Calculated properties

| Compound | Space group | Case | Method | Remark | Surface energy γ [J/m²] |
|---|---|---|---|---|---|
| triclinic HoAu$_{3}$(NO$_{2}$)$_{4}$(NO$_{3}$)$_{16}$ | P$\bar{1}$, No. 2 | (01$\bar{1}$) face | r2SCAN+rVV10 | may be polar | 0.4 |
| cubic WMo$_{2}$Tc | Fm$\bar{3}$m, No. 225 | (210) face | r²SCAN | - | 3.3 |
| Ru2GeSi | P21 | (001) surface, 4.8 Å film | LDA | doubtful: it includes the strain energy of another functional's geometry | 2.4 |
| γ-TiCu | P4/nmm, No. 129 | (102) face | r²SCAN | - | 2.1 |
| trigonal ordered MgTe$_{0.75}$S$_{0.25}$ | P3m1, No. 156 | (11$\bar{2}$1) face | r2SCAN+rVV10 | - | 0.5 |
| tetragonal Ta$_{3}$WMo$_{2}$ | P4/mmm, No. 123 | (110) face, 4.5 Å thick film | EAM (force field) | - | 2.1 |
| tetragonal BaAg$_{2}$SiS$_{4}$ | I$\bar{4}$2m, No. 121 | (211) face | r²SCAN | - | 0.5 |
| orthorhombic BaZnO$_{2}$ (barium zincate) | Pnma, No. 62 | (100) face, 11.9 Å thick film | PET-OMAD-S (machine-learned potential) | - | 1.0 |